First-principles data

Q: What does r2SCAN give for Y<sub>2</sub>Rh<sub>12</sub>Si<sub>7</sub> (P-3, No. 147)?
A: The unit-cell volume (Z = 1) is 309.8 Å³.

Task: estimate the r2SCAN+rVV10 result for MgInAlS<sub>4</sub> (Imma, No. 74).
Answer: unit-cell volume 565.0 Å³, number of formula units Z 4 and volume per atom 20.18 Å³

Q: What does HSEsol give for Y<sub>4</sub>BiS<sub>3</sub> (I4/mmm, No. 139)?
A: The unit-cell volume (16 atoms) is 369.2 Å³.

Q: What does r2SCAN+rVV10 give for Na<sub>2</sub>TeO<sub>3</sub> (P2<sub>1</sub>/c, No. 14)?
A: The unit-cell volume is 337.0 Å³ and the number of formula units Z is 4.